Simulation summary

Formula & Symmetry & Functional & Cell volume [Å³] & Number of formula units Z \\
\hline
CaAl₄ & I4/mmm & DFT-r2SCAN & 210.4 & 2 \\